Calculated properties

| compound | space group | functional | average Bader charge of Y [e] | average Bader charge of Ru [e] | average Bader charge of Ag [e] |
|---|---|---|---|---|---|
| Y8RuAg2 | C2/m | r²SCAN | 1.14 | -3.67 | -2.72 |